Simulation summary

1. Ba3ZnIr2O9 in P6_3/mmc: r2SCAN unit cell volume 409.2 Å³, number of atoms in the cell 30
2. Li3Y3NiSi2 in P-62m: r2SCAN unit cell volume 179.0 Å³, number of atoms in the cell 9
3. Ta2HfSi6 in C222: MACE-MPA-0 (machine-learned potential) cell volume (Z = 2) 269.3 Å³
4. MnAs in P6/mmm: r2SCAN cell volume 104.8 Å³, number of formula units Z 3
5. Ni3SnN in Pm-3m: r2SCAN+rVV10 cell volume V 57.25 Å³, number of formula units Z 1
6. Y3Sc2AlN6 in Pmm2: MACE-MPA-0 (machine-learned potential) unit cell volume (Z = 1) 153.1 Å³, volume per atom 12.76 Å³
7. Gd2Co2NiSi5 in C2/c: PBE+U volume of the conventional unit cell (40 atoms) 608.4 Å³
8. ScPt2Ga in P6_3/mmc: mBEEF conventional cell volume (8 atoms) 133.5 Å³, volume per atom 16.69 Å³
9. NiCoS4 in P2/m: r2SCAN+rVV10 unit-cell volume (6 atoms) 90.60 Å³, volume per atom 15.10 Å³
10. AlN in P4_2/mnm: SCAN0 unit cell volume (Z = 4) 84.89 Å³
11. AgAlSeS in I2_12_12_1: PBE unit cell volume 373.6 Å³, number of formula units Z 4, volume per atom 23.35 Å³
12. Bi3SbTe6 in Cm: MACE-MPA-0+D3(BJ) (machine-learned potential) unit cell volume (20 atoms) 667.1 Å³
13. RaAg2Cu2(CN)6 in Immm: r2SCAN cell volume 688.8 Å³, number of formula units Z 2, volume per atom 20.26 Å³
14. InGeSbS in P3m1: PET-OMAD-S+D3(BJ) (machine-learned potential) volume of the conventional unit cell 102.7 Å³, number of formula units Z 1
15. Ir: revPBE cell volume V 58.31 Å³, number of atoms in the cell 4, volume per atom 14.58 Å³
16. TlSbCl4 in P2_1/c: r2SCAN+rVV10 cell volume 675.4 Å³, number of formula units Z 4